Computed values

Sr2MgSbAs in Cmc21, at 600 K
functional: r²SCAN+rVV10
lattice thermal conductivity: 1.4 W/(m K)
isotopically pure lattice thermal conductivity: 1.4 W/(m K)
lattice thermal conductivity in 100 nm grains: 1.1 W/(m K)
lattice thermal diffusivity: 1.1 mm²/s
isochoric heat capacity: 1.31 MJ/(m³ K)
heat capacity weighted anharmonic linewidth percent of frequency: 2.7

MgNiSiO4 in No. 62
functional: r²SCAN+U
highest phonon frequency: 1050 cm-1
highest longitudinal phonon frequency at gamma: 1050 cm-1
mean phonon frequency: 451 cm-1
Debye temperature of the mean phonon frequency: 865 K
widest phonon gap: 207 cm-1
zero point energy: 83.8 meV/atom

defect chalcopyrite ZnGa2Te4 in I-4, Nd on Zn's site
functional: r²SCAN+rVV10 with HSE06 band edges
emission width at 300 K (hole capture at charge 0): 0.34 eV

SrSn3S4 in Pm
functional: at 0 K, r²SCAN
largest clamped Pockels coefficient r: 13.12 pm/V
largest clamped n³r over the permittivity along the field: 9.87 pm/V
clamped n³r in the best direction: 383.5 pm/V

C7H17NO2Si in P21
functional: r²SCAN+rVV10 shifted to the HSE06 gap
refractive index at 589 nm (at 27° from c): 1.56
refractive index at 589 nm (along b): 1.59
refractive index at 589 nm (at 39° from a): 1.62

Cu2PdSnSe4 in No. 121
functional: r2SCAN
interband ε2 (3 eV): 3.8
interband ε2 (5 eV): 7.4

Sr4In3Ge in No. 25
functional: r2SCAN
log moment slope with log volume: 0.34
hydrostatic bulk modulus: 31.8 GPa

HgBeO2 in No. 122, (110) surface plane
functional: r²SCAN+rVV10
surface semilocal ionisation energy: 6.10 eV
surface semilocal electron affinity: 5.62 eV